{"formula": "Ca2Fe12P7", "sg": "Pm, No. 6", "xc": "r2SCAN meta-GGA", "μ_0M_s [T]": 0.007, "Fermi-level spin polarization [%]": -31}
{"formula": "PaRuV2O8", "sg": "Cmmm, No. 65", "xc": "r²SCAN+U", "calculated bandgap energy [eV]": 0.36}
{"formula": "BiOSe", "sg": "I4/mmm", "xc": "r2SCAN meta-GGA", "remark": "elastically unstable", "C11 [GPa]": 134, "C12 [GPa]": 74.7, "C13 [GPa]": 41.4, "C33 [GPa]": 120, "C44 [GPa]": -2.0, "C66 [GPa]": 61.8}
{"formula": "TaRu3", "sg": "P63/mmc, No. 194", "xc": "MACE-MPA-0 (machine-learned potential)", "remark": "without LO-TO splitting", "ω_max(Γ) [cm⁻¹]": 196}
{"formula": "Fm-3m Pt(111) on Pbcn AlTaO4(010)", "xc": "r²SCAN+rVV10", "minimum atom–atom distance between film and substrate [Å]": 2.22, "interface dipole potential step ΔV [eV]": 1.11}
{"formula": "CoPd2Te2", "sg": "Ibam, No. 72", "xc": "r2SCAN meta-GGA", "partial DOS of Co 3d states at EF per eV and Co atom": 0.70, "partial DOS of Pd 4d states at EF per eV and Pd atom": 0.24, "partial DOS of Te 5s states at EF per eV and Te atom": 0.033, "partial DOS of Te 5p states at EF per eV and Te atom": 0.29}
{"formula": "Tc2O3F2", "sg": "P-1, No. 2", "xc": "r2SCAN meta-GGA", "effective mass mn* for electrons 5° away from [11−1] [mₑ]": 0.96, "effective mass mn* for electrons 7° away from [111] [mₑ]": 1.6, "effective mass mn* for electrons 9° away from [1−10] [mₑ]": 3.5}
{"formula": "Tl2BaNb2O7", "sg": "C2/m, No. 12", "xc": "r²SCAN+rVV10", "ΔHf [eV per atom]": -2.57}
{"formula": "Pd6SnTeS", "sg": "I4mm, No. 107", "xc": "r2SCAN meta-GGA", "partial DOS of Pd 4d states at EF per eV and Pd atom": 0.42, "partial DOS of Sn 5s states at EF per eV and Sn atom": 0.035, "partial DOS of Sn 5p states at EF per eV and Sn atom": 0.37, "partial DOS of Te 5s states at EF per eV and Te atom": 0.038, "partial DOS of Te 5p states at EF per eV and Te atom": 0.48, "partial DOS of S 3p states at EF per eV and S atom": 0.82}
{"formula": "TaVW2", "sg": "Imm2, No. 44", "xc": "DFT (PBEsol)", "bulk modulus [GPa]": 257}
{"formula": "Ta6InSb", "sg": "Pm-3, No. 200", "xc": "r2SCAN meta-GGA", "bulk modulus [GPa]": 190}
{"formula": "SrCa2TeN4", "sg": "Pmn21, No. 31", "xc": "DFT (PBEsol)", "calculated bandgap energy [eV]": 1.70}
{"formula": "Ag(111) on Al-ended Ta2AlC(0001) (211 MAX structure)", "xc": "r²SCAN+rVV10", "work of separation W_sep [J m-2]": 2.70, "work of adhesion Wad (at most 2γ_metal) [J m-2]": 2.48, "wetting angle θ [degrees]": 0, "metal–substrate distance [Å]": 2.22}
{"formula": "Li3LaP2", "sg": "P-3m1, No. 164", "xc": "r²SCAN shifted to the HSE06 gap", "zero-frequency electronic refractive index": 3.15, "optical permittivity ε_opt": 9.90, "index of refraction at 589 nm": 3.61, "long-wavelength refractive-index anisotropy": 0.016, "optical anisotropy Δn (589 nm)": 0.141, "E_onset (direct absorption, α = 1/μm) [eV]": 1.46}
{"formula": "In2SnO5", "sg": "Cmcm", "xc": "r²SCAN + spin-orbit coupling", "VB spin splitting [meV]": 0.00, "valence-band spin-splitting strength αv [eV Å]": 0.00, "spin splitting of the conduction band [meV]": 0.00, "conduction-band spin-splitting constant α [eV Å]": 0.00}
{"formula": "VCo6Si", "sg": "P4/mmm", "xc": "r2SCAN meta-GGA", "imaginary part of the interband dielectric function at 3 eV": 20, "imaginary part of the interband dielectric function at 5 eV": 7.3}